First-principles data

wurtzite MgO [P63mc], at 300 K by r2SCAN -> lattice thermal conductivity along the a axis within a single 100 nm grain 53 W m⁻¹ K⁻¹, lattice thermal conductivity κ_L of an individual 100 nm crystallite along the b axis 53 W m⁻¹ K⁻¹, lattice contribution to the thermal conductivity along c within one grain of size 100 nm 76 W m⁻¹ K⁻¹
CrHfNbO6 [P4_2nm], at a temperature of 600 K by r2SCAN+U -> lattice thermal conductivity along the a axis within a single 100 nm grain 3.0 W m⁻¹ K⁻¹, lattice thermal conductivity κ_L of an individual 100 nm crystallite along the b axis 3.0 W m⁻¹ K⁻¹, lattice contribution to the thermal conductivity along c within one grain of size 100 nm 3.3 W m⁻¹ K⁻¹
FeSnF6 [P-1], at a temperature of 300 K by r2SCAN+U -> lattice thermal conductivity along the a axis within a single 100 nm grain 3.0 W m⁻¹ K⁻¹, lattice thermal conductivity κ_L of an individual 100 nm crystallite along the b axis 3.1 W m⁻¹ K⁻¹, lattice contribution to the thermal conductivity along c within one grain of size 100 nm 3.7 W m⁻¹ K⁻¹
alpha-B2O3, at a temperature of 300 K by r2SCAN -> lattice thermal conductivity along the a axis within a single 100 nm grain 8.9 W m⁻¹ K⁻¹, lattice thermal conductivity κ_L of an individual 100 nm crystallite along the b axis 8.9 W m⁻¹ K⁻¹, lattice contribution to the thermal conductivity along c within one grain of size 100 nm 4.0 W m⁻¹ K⁻¹
Ca3InP3 [Pnma], at a temperature of 300 K by r2SCAN -> lattice thermal conductivity along the a axis within a single 100 nm grain 1.2 W m⁻¹ K⁻¹, lattice thermal conductivity κ_L of an individual 100 nm crystallite along the b axis 2.5 W m⁻¹ K⁻¹, lattice contribution to the thermal conductivity along c within one grain of size 100 nm 1.3 W m⁻¹ K⁻¹
Zr9S2 [I4_1/amd], at a temperature of 600 K by r2SCAN (remark: metallic, and in good metals electrons carry most of the heat; the lattice part leaves out scattering by electrons, so may be too high) -> lattice thermal conductivity along the a axis within a single 100 nm grain 1.9 W m⁻¹ K⁻¹, lattice thermal conductivity κ_L of an individual 100 nm crystallite along the b axis 1.9 W m⁻¹ K⁻¹, lattice contribution to the thermal conductivity along c within one grain of size 100 nm 1.5 W m⁻¹ K⁻¹
Ag2ScAlO4 [P-3m1], at a temperature of 600 K by r2SCAN -> lattice thermal conductivity along the a axis within a single 100 nm grain 7.2 W m⁻¹ K⁻¹, lattice thermal conductivity κ_L of an individual 100 nm crystallite along the b axis 7.2 W m⁻¹ K⁻¹, lattice contribution to the thermal conductivity along c within one grain of size 100 nm 6.2 W m⁻¹ K⁻¹
MgMn2SnO6 [R3], at a temperature of 300 K by r2SCAN+U -> lattice thermal conductivity along the a axis within a single 100 nm grain 5.1 W m⁻¹ K⁻¹, lattice thermal conductivity κ_L of an individual 100 nm crystallite along the b axis 5.1 W m⁻¹ K⁻¹, lattice contribution to the thermal conductivity along c within one grain of size 100 nm 3.7 W m⁻¹ K⁻¹
Cs2Al2Sb2O7 [P-3m1], at a temperature of 600 K by r2SCAN -> lattice thermal conductivity along the a axis within a single 100 nm grain 1.5 W m⁻¹ K⁻¹, lattice thermal conductivity κ_L of an individual 100 nm crystallite along the b axis 1.5 W m⁻¹ K⁻¹, lattice contribution to the thermal conductivity along c within one grain of size 100 nm 0.60 W m⁻¹ K⁻¹
ZnZrF6 [R-3], at 300 K by r2SCAN -> lattice thermal conductivity along the a axis within a single 100 nm grain 2.3 W m⁻¹ K⁻¹, lattice thermal conductivity κ_L of an individual 100 nm crystallite along the b axis 2.3 W m⁻¹ K⁻¹, lattice contribution to the thermal conductivity along c within one grain of size 100 nm 2.9 W m⁻¹ K⁻¹
WSb2O6 [P2_1], at a temperature of 300 K by r2SCAN -> lattice thermal conductivity along the a axis within a single 100 nm grain 2.3 W m⁻¹ K⁻¹, lattice thermal conductivity κ_L of an individual 100 nm crystallite along the b axis 1.7 W m⁻¹ K⁻¹, lattice contribution to the thermal conductivity along c within one grain of size 100 nm 1.8 W m⁻¹ K⁻¹
BaYAgTe2S [Cmcm], at 600 K by r2SCAN+rVV10 -> lattice thermal conductivity along the a axis within a single 100 nm grain 1.0 W m⁻¹ K⁻¹, lattice thermal conductivity κ_L of an individual 100 nm crystallite along the b axis 0.61 W m⁻¹ K⁻¹, lattice contribution to the thermal conductivity along c within one grain of size 100 nm 0.80 W m⁻¹ K⁻¹
Ba2CdBr6 [P2_1/c], at a temperature of 300 K by r2SCAN+rVV10 -> lattice thermal conductivity along the a axis within a single 100 nm grain 0.49 W m⁻¹ K⁻¹, lattice thermal conductivity κ_L of an individual 100 nm crystallite along the b axis 0.56 W m⁻¹ K⁻¹, lattice contribution to the thermal conductivity along c within one grain of size 100 nm 0.52 W m⁻¹ K⁻¹
Al5As3Se3 [Pmm2], at a temperature of 600 K by r2SCAN -> lattice thermal conductivity along the a axis within a single 100 nm grain 7.2 W m⁻¹ K⁻¹, lattice thermal conductivity κ_L of an individual 100 nm crystallite along the b axis 2.6 W m⁻¹ K⁻¹, lattice contribution to the thermal conductivity along c within one grain of size 100 nm 3.7 W m⁻¹ K⁻¹
Gd2GeO5 [C2/c], at a temperature of 600 K by r2SCAN -> lattice thermal conductivity along the a axis within a single 100 nm grain 1.4 W m⁻¹ K⁻¹, lattice thermal conductivity κ_L of an individual 100 nm crystallite along the b axis 1.4 W m⁻¹ K⁻¹, lattice contribution to the thermal conductivity along c within one grain of size 100 nm 1.4 W m⁻¹ K⁻¹
Ca2(PO4)Cl [Pbcm], at a temperature of 600 K by r2SCAN -> lattice thermal conductivity along the a axis within a single 100 nm grain 1.3 W m⁻¹ K⁻¹, lattice thermal conductivity κ_L of an individual 100 nm crystallite along the b axis 2.1 W m⁻¹ K⁻¹, lattice contribution to the thermal conductivity along c within one grain of size 100 nm 1.5 W m⁻¹ K⁻¹
BaSr5S6 [C2/m], at a temperature of 300 K by r2SCAN+rVV10 -> lattice thermal conductivity along the a axis within a single 100 nm grain 3.7 W m⁻¹ K⁻¹, lattice thermal conductivity κ_L of an individual 100 nm crystallite along the b axis 3.4 W m⁻¹ K⁻¹, lattice contribution to the thermal conductivity along c within one grain of size 100 nm 3.8 W m⁻¹ K⁻¹
CsSmO2 [P6_3/mmc], at a temperature of 300 K by r2SCAN -> lattice thermal conductivity along the a axis within a single 100 nm grain 5.4 W m⁻¹ K⁻¹, lattice thermal conductivity κ_L of an individual 100 nm crystallite along the b axis 5.4 W m⁻¹ K⁻¹, lattice contribution to the thermal conductivity along c within one grain of size 100 nm 2.6 W m⁻¹ K⁻¹
Ba3TeO6 [R-3], at a temperature of 300 K by r2SCAN -> lattice thermal conductivity along the a axis within a single 100 nm grain 2.0 W m⁻¹ K⁻¹, lattice thermal conductivity κ_L of an individual 100 nm crystallite along the b axis 2.0 W m⁻¹ K⁻¹, lattice contribution to the thermal conductivity along c within one grain of size 100 nm 1.8 W m⁻¹ K⁻¹
SrTi4(AsO4)6 [R-3], at a temperature of 300 K by r2SCAN -> lattice contribution to the thermal conductivity along c within one grain of size 100 nm 1.3 W m⁻¹ K⁻¹
delta1-LiZnPO4, at a temperature of 300 K by r2SCAN -> lattice thermal conductivity along the a axis within a single 100 nm grain 3.5 W m⁻¹ K⁻¹, lattice thermal conductivity κ_L of an individual 100 nm crystallite along the b axis 4.5 W m⁻¹ K⁻¹, lattice contribution to the thermal conductivity along c within one grain of size 100 nm 3.8 W m⁻¹ K⁻¹
MoO3 [Pna2_1], at a temperature of 300 K by r2SCAN -> lattice thermal conductivity along the a axis within a single 100 nm grain 3.6 W m⁻¹ K⁻¹, lattice thermal conductivity κ_L of an individual 100 nm crystallite along the b axis 3.1 W m⁻¹ K⁻¹, lattice contribution to the thermal conductivity along c within one grain of size 100 nm 6.3 W m⁻¹ K⁻¹
Lu2GeO5 [C2/c], at a temperature of 600 K by r2SCAN -> lattice thermal conductivity along the a axis within a single 100 nm grain 1.5 W m⁻¹ K⁻¹, lattice thermal conductivity κ_L of an individual 100 nm crystallite along the b axis 1.4 W m⁻¹ K⁻¹, lattice contribution to the thermal conductivity along c within one grain of size 100 nm 1.3 W m⁻¹ K⁻¹
NbSb3O8 [Pc], at a temperature of 600 K by r2SCAN -> lattice thermal conductivity along the a axis within a single 100 nm grain 1.4 W m⁻¹ K⁻¹, lattice thermal conductivity κ_L of an individual 100 nm crystallite along the b axis 1.9 W m⁻¹ K⁻¹, lattice contribution to the thermal conductivity along c within one grain of size 100 nm 1.7 W m⁻¹ K⁻¹
Cs4Co3F10 [P-1], at 300 K by r2SCAN+U -> lattice thermal conductivity along the a axis within a single 100 nm grain 0.77 W m⁻¹ K⁻¹, lattice thermal conductivity κ_L of an individual 100 nm crystallite along the b axis 0.55 W m⁻¹ K⁻¹, lattice contribution to the thermal conductivity along c within one grain of size 100 nm 0.77 W m⁻¹ K⁻¹
Ba4HfO6 [R-3c], at a temperature of 600 K by r2SCAN -> lattice thermal conductivity along the a axis within a single 100 nm grain 1.1 W m⁻¹ K⁻¹, lattice thermal conductivity κ_L of an individual 100 nm crystallite along the b axis 1.1 W m⁻¹ K⁻¹, lattice contribution to the thermal conductivity along c within one grain of size 100 nm 1.6 W m⁻¹ K⁻¹
Y3CuSnS7 [P63], at 600 K by r2SCAN -> lattice thermal conductivity along the a axis within a single 100 nm grain 0.64 W m⁻¹ K⁻¹, lattice thermal conductivity κ_L of an individual 100 nm crystallite along the b axis 0.64 W m⁻¹ K⁻¹, lattice contribution to the thermal conductivity along c within one grain of size 100 nm 0.71 W m⁻¹ K⁻¹
AgMgRhF6 [P-31c], at a temperature of 600 K by r2SCAN -> lattice thermal conductivity along the a axis within a single 100 nm grain 1.4 W m⁻¹ K⁻¹, lattice thermal conductivity κ_L of an individual 100 nm crystallite along the b axis 1.4 W m⁻¹ K⁻¹, lattice contribution to the thermal conductivity along c within one grain of size 100 nm 0.60 W m⁻¹ K⁻¹
Ca2Ge7O16 [P-4b2], at a temperature of 300 K by r2SCAN -> lattice thermal conductivity along the a axis within a single 100 nm grain 1.6 W m⁻¹ K⁻¹, lattice thermal conductivity κ_L of an individual 100 nm crystallite along the b axis 1.6 W m⁻¹ K⁻¹, lattice contribution to the thermal conductivity along c within one grain of size 100 nm 3.7 W m⁻¹ K⁻¹
ilmenite-type LiAsO3, at a temperature of 300 K by r2SCAN -> lattice thermal conductivity along the a axis within a single 100 nm grain 17 W m⁻¹ K⁻¹, lattice thermal conductivity κ_L of an individual 100 nm crystallite along the b axis 17 W m⁻¹ K⁻¹, lattice contribution to the thermal conductivity along c within one grain of size 100 nm 4.6 W m⁻¹ K⁻¹
Rb2PdSe2 [Immm], at a temperature of 300 K by r2SCAN+rVV10 -> lattice thermal conductivity along the a axis within a single 100 nm grain 3.2 W m⁻¹ K⁻¹, lattice thermal conductivity κ_L of an individual 100 nm crystallite along the b axis 1.2 W m⁻¹ K⁻¹, lattice contribution to the thermal conductivity along c within one grain of size 100 nm 1.1 W m⁻¹ K⁻¹
MnFeSi2O6 [C2/c], at 600 K by r2SCAN+U -> lattice thermal conductivity along the a axis within a single 100 nm grain 1.8 W m⁻¹ K⁻¹, lattice thermal conductivity κ_L of an individual 100 nm crystallite along the b axis 1.7 W m⁻¹ K⁻¹, lattice contribution to the thermal conductivity along c within one grain of size 100 nm 3.8 W m⁻¹ K⁻¹